Computed values

Crystal & Space group & Case & Theory & Remark & Conduction-band effective mass [mₑ] \\
\hline
monoclinic Tl2In3I5 & #12 & - & r²SCAN+rVV10 & - & 0.30 \\
tetragonal LiAuF4 & #140 & - & DFT (r2SCAN) & doubtful & 1.73 \\
orthorhombic AlGaS2Se & #36 & -0.8% biaxial strain in the (010) plane & rev-vdW-DF2 & - & 0.40 \\
monoclinic Cs3ScCl6 & #15 & - & r²SCAN+rVV10 & - & 12.00 \\
orthorhombic AgMnO2 & #63 & - & r²SCAN+U & - & 0.95 \\
cubic Lu2Sn2O7 & #227 & - & DFT (r2SCAN) & - & 0.34 \\
cubic Lu2Pd2O7 & #227 & - & DFT (r2SCAN) & - & 1.10 \\
Mg(H2PO2)2·6H2O & P42/nmc & - & r²SCAN+rVV10 & - & 1.40 \\
C7H6MnN4O2 & P21/c & - & r²SCAN+rVV10 & - & 3.50 \\
monoclinic Ga7AlN8 & #8 & at 2 GPa & DFT-PBEsol & - & 0.19 \\
trigonal TiW2O8 & #164 & - & vdW-DF-C09 & - & 0.83 \\
monoclinic Ba2CaSb2 & #14 & - & r²SCAN+rVV10 & - & 1.00 \\
orthorhombic MgAlCrS4 & #74 & - & DFT (r2SCAN) & - & 0.89 \\
tetragonal CeThO4 & #123 & - & DFT (r2SCAN) & - & 6.20 \\
HfSnSi2O7 & C2 & - & DFT (r2SCAN) & - & 1.20 \\
triclinic C13H16N2S & #2 & - & r²SCAN+rVV10 & - & 5.00 \\